First-principles data

At the r²SCAN level, rhombohedral Nb₄Ti₂Ba₇O₂₁ (space group R3̄m, No. 166) shows a C_V,m at 50 K of 136 J/(mol K), a C_V,m at 100 K of 330 J/(mol K), a C_V,m at 200 K of 568 J/(mol K), a C_V,m at 298 K of 683 J/(mol K), a C_V,m at 600 K of 796 J/(mol K) and a C_V,m at 1000 K of 830 J/(mol K).
According to PBEsol+DMFT, tetragonal Ga₃ZnCo₄ (space group P4/mmm, No. 123) has a coefficient of the T-linear term in the electronic heat capacity of 9.784 mJ/(mol K²).
At the PBEsol+DMFT level, Nb2GeC MAX phase (space group P63/mmc) shows a coefficient of the T-linear term in the electronic heat capacity of 3.744 mJ/(mol K²).
At the PET-OMAD-S (machine-learned potential) level, cubic SnV₃N (space group Pm3̄m, No. 221) shows a lowest zone-center optical phonon frequency (negative if imaginary) of 174.7 1/cm, a direction-averaged CLTE at 300 K of 8.922 10⁻⁶/K, an average Grüneisen parameter at 300 K of 1.936, a C_p at 300 K of 105.65 J/(mol K) and a S(298.15 K) of 119.75 J/(mol K).
At the r²SCAN, harmonic level, DyHgGa (space group P63mc) shows a r2SCAN first phonon gap ω_top/ω_bottom (no gap = 1) of 1.22, an E_ZPE (r2SCAN) of 20.5 meV per atom and a vib. entropy (298 K, r2SCAN) of 130.5 J/(mol K).
According to r²SCAN+rVV10, orthorhombic ZnDyCsTe₃ (space group Cmcm, No. 63) has a vibrational contribution to the entropy at 50 K of 59.4 J/(mol K), a vibrational contribution to the entropy at 100 K of 133.8 J/(mol K), a vibrational contribution to the entropy at 200 K of 227.4 J/(mol K), a vibrational contribution to the entropy at 298 K of 285.6 J/(mol K), a vibrational contribution to the entropy at 600 K of 388.8 J/(mol K) and a vibrational contribution to the entropy at 1000 K of 465.0 J/(mol K).
At the r²SCAN+rVV10 level, melt-quenched amorphous Zr₀.₇₅Al₀.₁₅Ta₀.₁O₁.₉₇₅ (remark: a learned potential made the glass) shows a phonon entropy S_ph (T = 300 K) of 2.18 k_B per atom and a zero-point energy of 71.7 meV per atom.
At the r²SCAN level, Ca2LaCu9 (space group R-3m) shows an energy above the hull (EAH) of 17 meV per atom, a cohesive energy (E_coh) of 3.71 eV/atom, a N(E_F) of 0.51 per eV per atom, an unrenormalized Sommerfeld coefficient γ_0 of 14.5 mJ/(mol K²) and a D_calc of 6.74 g/cc.